[r2SCAN with HSE06's shift] amorphous germanium-tellurium-selenium (26 at.% Ge, 40 at.% Te and 34 at.% Se) (remark: a learned potential made the glass; this method failed a lab check: Tauc gap, between like materials): calculated Tauc-plot optical bandgap = 1.034 eV
[DFT-r2SCAN] Mg2Co3P in R-3m: ΔH_f = -0.25 eV per atom
[DFT-HSE06] BaMg2CdAl2Ge2O10F2 in C2, carriers: electrons: HSE06 conduction-band effective mass in the light-mass direction = 0.41 mₑ, m_e* (HSE06, heaviest direction) = 0.45 mₑ, assured electron DOS mass m_de calculated with the HSE06 hybrid functional = 0.42 mₑ, n-type Fermi surface complexity factor N_v*K* from HSE06 = 1, assured electron complexity factor (HSE06) = 1, smallest HSE06 direct gap between the first and second conduction bands near the band edge = 1.61 eV
[DFT-r2SCAN] Ca3 Pb1 Sn2 Te6 in C2/m, monoclinic, ε_biax = +1% in the (001) plane: atomic volume = 33.4 A^3/atom
[DFT-PBEsol] Pb7CdTe8 in Pmmm: ΔH_f = -0.35 eV per atom
[DFT-r2SCAN] Ge2 Na2 S6 Zn1 in Cc, monoclinic (remark: signs depend on the cell's orientation): ionic Pockels tensor component r62^ion = 0.44 pm/V, ionic Pockels tensor component r21^ion = 0.52 pm/V, ionic Pockels tensor component r11^ion = 0.35 pm/V, ionic Pockels tensor component r13^ion = -0.31 pm/V, ionic Pockels tensor component r51^ion = -0.30 pm/V, ionic Pockels tensor component r53^ion = 0.06 pm/V
[DFT-r2SCAN] As2 Ir1 Sr1 in R-3m, rhombohedral: principal component of the electric field gradient at the strontium site = 1.64 ×10²¹ V/m², asymmetry parameter of the electric field gradient at Sr = 0.00, magnitude of the Sr quadrupole coupling constant = 12.1 MHz, position of the highest-frequency peak in the strontium NQR spectrum = 2.01 MHz, principal component of the electric field gradient at the arsenic site = 3.47 ×10²¹ V/m², asymmetry parameter of the electric field gradient at As = 0.00
[r2SCAN+rVV10] Ag2 Mg1 Se4 Ti1 in I-4, tetragonal: effective mass of electrons in the (001) plane = 1.2 mₑ, electron m* (∥ c) = 2.3 mₑ
[DFT-r2SCAN] Pd4AgGa in Cmmm: principal component of the electric field gradient at the silver site = -2.91 ×10²¹ V/m², asymmetry parameter of the electric field gradient at Ag = 0.30, principal component of the electric field gradient at the gallium site = -1.57 ×10²¹ V/m², asymmetry parameter of the electric field gradient at Ga = 0.40, magnitude of the Ga quadrupole coupling constant = 6.48 MHz, position of the highest-frequency peak in the gallium NQR spectrum = 3.33 MHz
[DFT-r2SCAN] Ge2 La1 Mg1 in I4_1/amd, tetragonal: σ_abs/V for a small spherical nanoparticle in water at λ = 400–700 nm = 13 μm²/μm³, σ_abs/V for a small spherical nanoparticle in water at λ = 700–1350 nm = 5.7 μm²/μm³
[DFT-r2SCAN] Mo1 Ta1 W1 in Fmm2, orthorhombic: real part of the dielectric constant at a wavelength of 633 nm = -3.6, ε″(633 nm) = 24
[DFT-PBEsol] Cu1 In1 Pd1 in P-6m2, hexagonal: atomic volume = 15.6 A^3/atom